At the PBEsol, with HSE06's band energies level, CaGa2P2 (P63/mmc) shows an acoustic phonon contribution to electron resistivity (to the nearest 5%) of 10 %, an electron momentum scattering time of 33 fs, a μe (best axis, full e–ph matrix elements) of 250 cm2/V·s, a magnitude of the thermoelectric power α for electron doping of 10¹⁸ cm⁻³ within that model of 480 uV/K, an electron density-of-states effective mass (HSE06) of 1.44 m0 and an acoustic-phonon contribution to the hole resistivity, to the nearest 5% of 0.00 %.

At the PBEsol, with HSE06's band energies level, zincblende indium phosphide (F-43m) shows an acoustic phonon contribution to electron resistivity (to the nearest 5%) of 0.00 %, an electron momentum scattering time of 270 fs, a μe (best axis, full e–ph matrix elements) of 4600 cm2/V·s, a magnitude of the thermoelectric power α for electron doping of 10¹⁸ cm⁻³ within that model of 160 uV/K, an electron density-of-states effective mass (HSE06) of 0.10 m0 and an acoustic-phonon contribution to the hole resistivity, to the nearest 5% of 25 %.